Task: estimate the HSE result for the H_i–Sb_Sn center in cassiterite (SnO2).
Answer: complex binding energy for E_F at the VBM (positive = bound) -0.36 eV, complex binding energy for E_F at midgap (positive = bound) -0.36 eV, complex binding energy for E_F at the CBM (positive = bound) -0.36 eV and complex binding energy for neutral defects (positive = bound) -0.36 eV

Q: What does r2SCAN+rVV10 with HSE06 band edges give for KCl(100) (Fm-3m)/Si(100) (Fd-3m)?
A: The hole barrier from KCl into Si is -3.55 eV and the electron barrier from Si into KCl is 1.93 eV.

Task: estimate the PET-OMAD-S (machine-learned potential) result for tetragonal intermetallic Ga2Mg5Bi in I4/mmm (biaxially strained by +0.8% in the (001) plane).
Answer: energy relative to the unstrained structure 0.431 meV atom⁻¹ and half-trace of the in-plane stress tensor (compression negative) 0.395 GPa

Task: estimate the r2SCAN+rVV10 result for monoclinic iron palladium antimonide (FePdSb4) in P2/m.
Answer: theoretical density 8.32 g/cm^3, formation energy with respect to competing phases 31 meV atom⁻¹, cohesive energy of the solid 3.58 eV/atom and N(E_F) 0.19 per eV per atom

Q: What does GGA-PBEsol give for orthorhombic strontium carbide (Sr3C) in Cmme (at p = 2 GPa)?
A: The mean atomic volume is 31 Å³/atom.

Task: estimate the r2SCAN+U result for Li2PbPuCl8 in P-1.
Answer: E_above_hull 30 meV atom⁻¹ and theoretical density 3.63 g/cm^3

Q: What does r²SCAN give for a (0001)-oriented rhombohedral CaGa2As2O7 surface in R32 (a half layer of Ca termination above 3 O, from the bulk band edges)?
A: The VBM depth below vacuum is 4.9 eV.

Q: What does HSE06 + spin-orbit coupling give for electron transport in rhombohedral BaSeF6 in R-3m?
A: The thermoelectric power at 300 K and a carrier density of 1e+18 cm⁻³ is -698 uV/K, the thermoelectric power at 300 K and a carrier density of 1e+19 cm⁻³ is -500 uV/K, the thermoelectric power at 300 K and a carrier density of 1e+20 cm⁻³ is -306 uV/K and the thermoelectric power at 300 K and a carrier density of 1e+21 cm⁻³ is -131 uV/K.